BaSrO2 (R-3m), N on O's site, in the growth that favours it most / r2SCAN with HSE06 band edges / defect formation enthalpy with the Fermi energy at midgap: 1.29 eV
monoclinic C₁₃H₁₃ClO₅ (C2) / r2SCAN+rVV10 shifted to the HSE06 gap / refractive index for 589 nm light polarised parallel to the c-axis: 1.58 / refractive index at 589 nm for light polarized along b: 1.85 / refractive index along a* (λ = 589 nm): 2.05
spinel ZnCr₂O₄ / r2SCAN+U / energy above hull (E_hull): 0.0 meV per atom / mass density: 5.36 g/cm^3; vs experiment: density 5.29 g/cm³ (298 K)
rhombohedral LaAlH₆ (R-3m) / HSE06 hybrid DFT / theoretical lowest direct bandgap: 4.04 eV
cubic Rb₂CeTeO₆ (Fm-3m) / r2SCAN meta-GGA / theoretical lowest direct bandgap: 1.77 eV / theoretical E_g (with SOC): 1.68 eV
LaCoRu2B2 (Cmmm) / r2SCAN meta-GGA (remark: metallic, and in good metals electrons carry most of the heat) / bulk modulus divided by modulus of rigidity: 1.99 / longitudinal sound velocity: 6.14 km/s / transverse acoustic velocity: 3.37 km/s / v_m: 3.76 km/s / characteristic Debye temperature Θ: 477 K / minimum lattice thermal conductivity: 1.3 W/(m·K)
hexagonal AlZr₄N₃ (P6₃/mmc) / r2SCAN meta-GGA / d_NN(Zr–N): 2.26 Å / d_NN(Al–Zr): 2.98 Å
Ca2In2S5 (P-3m1), at 600 K / r2SCAN+rVV10 / wavenumber below which modes carry 50% of the heat in a polycrystal with 100 nm grains: 69 1/cm / wavenumber below which modes carry 90% of the heat in a polycrystal with 100 nm grains: 128 1/cm
Pm-3m FeRh(100) on I4/mmm CaO2(001) / r2SCAN+rVV10 (remark: this method failed a lab check: work of separation) / separation work: 5.55 J m-2
orthorhombic Y₂ScAg (Imm2) / r2SCAN meta-GGA / elastic modulus c11: 94.6 GPa / elastic modulus c12: 34.5 GPa / elastic modulus c13: 42.6 GPa / elastic modulus c22: 99.2 GPa / elastic modulus c23: 20.8 GPa / elastic modulus c33: 98.8 GPa
tetragonal NpSbTe (P4/nmm) / r2SCAN+rVV10 / occupied Sb 5p band center relative to the Fermi level: -2.77 eV / per-atom electron population of the occupied Te(5s) states: 1.6 / occupied Te 5s band center relative to the Fermi level: -10.94 eV / per-atom electron population of the occupied Te(5p) states: 4.3 / occupied Te 5p band center relative to the Fermi level: -2.61 eV
monoclinic KSiH₃ (P2₁/m) / SCAN+rVV10 / conduction-band effective mass: 0.78 mₑ
orthorhombic TiVO₄ (Aem2) / HSE06 hybrid DFT / theoretical lowest direct bandgap: 2.82 eV
ZrTaSe4 (P-3m1), Br substituting for Se (next to 3 Ta), 1 in 16 / r2SCAN+D3(BJ) / length of lattice vector a: 3.665 Å / c-axis lattice parameter: 12.44 Å / mean dopant–neighbour distance over the 3 closest atoms: 2.864 Å / volume change per atom: 2.054 %
YHf2Ir3 (P4/mmm) / r2SCAN meta-GGA / electric field gradient V_zz at Y: -8.45 ×10²¹ V/m² / asymmetry parameter of the electric field gradient at Y: 0.00 / asymmetry parameter of the electric field gradient at Hf: 0.00
AgAl(SeO3)2 (Pna21) / r2SCAN meta-GGA / energy above hull (E_hull): 0.0 meV per atom / cohesive energy per atom: 4.23 eV/atom / mass density: 4.86 g/cm^3
cubic Cu₄AgSb (F-43m) / r2SCAN meta-GGA / imaginary part of the interband dielectric function at 0.5 eV: 27 / imaginary part of the interband dielectric function at 0.75 eV: 67 / imaginary part of the interband dielectric function at 1 eV: 77 / imaginary part of the interband dielectric function at 1.25 eV: 62 / imaginary part of the interband dielectric function at 1.5 eV: 50 / imaginary part of the interband dielectric function at 2 eV: 19
Hf2Zr2C3 (C2/c) / r2SCAN meta-GGA / K_0: 183 GPa
rutile GeO₂, Si dopant on a Ge site, at the defect's most favorable μ limit / r2SCAN with HSE06 band edges / defect formation enthalpy with the Fermi energy at midgap: 0.61 eV
monoclinic SbTeSe₄ (P2/m) / r2SCAN+rVV10 / theoretical E_g (with SOC): 0.00 eV
tetragonal V₂Co₉Zn (P4/mmm) / r2SCAN meta-GGA / imaginary part of the interband dielectric function at 3 eV: 25 / imaginary part of the interband dielectric function at 5 eV: 5.9
monoclinic SrPt₂SnSb (P2₁/m) / r2SCAN meta-GGA / ħω_p (intraband, unscreened): 4.74 eV / lowest bare plasma energy over all polarisations: 3.98 eV / first (lowest) plasmon energy: 12.78 eV / Q_LSP (−ε′/ε″) at 633 nm: 0.42 / solar absorptivity of the opaque material: 41 % / VLT (10 nm film): 38 %
monoclinic C₁₃H₁₂O₆ (P2₁) / r2SCAN+rVV10 / ΔH_f: -0.35 eV/atom
cubic ZrTiCoIr (F-43m) / r2SCAN meta-GGA / zirconium 4d density of states at the Fermi energy per eV per zirconium atom: 0.52 / titanium 3d density of states at the Fermi energy per eV per titanium atom: 1.04 / cobalt 3d density of states at the Fermi energy per eV per cobalt atom: 0.19 / iridium 5d density of states at the Fermi energy per eV per iridium atom: 0.27
SrVO2(SeO3)F (Pbca) / r2SCAN meta-GGA / absolute value of eQV_zz/h at the vanadium nucleus: 7.93 MHz / highest ν_NQR(V): 1.64 MHz / electric field gradient V_zz at Se: -37.7 ×10²¹ V/m² / asymmetry parameter of the electric field gradient at Se: 0.32 / electric field gradient V_zz at F: 5.28 ×10²¹ V/m² / asymmetry parameter of the electric field gradient at F: 0.21
triclinic La₆RuI₁₀ (P-1) / r2SCAN+rVV10 / d_NN(La–Ru): 2.62 Å / d_NN(La–I): 3.17 Å
P63/mmc K3Bi(10-11) on Fm-3m MnO(100) / r2SCAN+rVV10 / separation work: 0.45 J m-2 / shortest interfacial contact distance: 2.64 Å / interface dipole barrier: -1.19 eV
LaNi2GaGe (P4/nmm) / r2SCAN meta-GGA / per-atom electron population of the occupied Ga(4s) states: 1.2 / occupied Ga 4s band center relative to the Fermi level: -6.39 eV / per-atom electron population of the occupied Ga(4p) states: 2.3 / occupied Ga 4p band center relative to the Fermi level: -2.93 eV / per-atom electron population of the occupied Ge(4s) states: 1.4 / occupied Ge 4s band center relative to the Fermi level: -8.97 eV
triclinic CoBO₃ (P-1) / r2SCAN+U / highest spin moment in any atom-centred sphere: 2.85 μB
SrBe2Si2O7 (Pmn21) / r2SCAN meta-GGA / magnetic moment per atom: 0.00 μB/atom
tetragonal ScCoNiB₂ (I-4m2) / AM05 / volume per atom: 9.9 A^3/atom
tetragonal In₂IrO₆ (P4₂/mnm) / HSE06 hybrid DFT / theoretical electronic band gap: 1.19 eV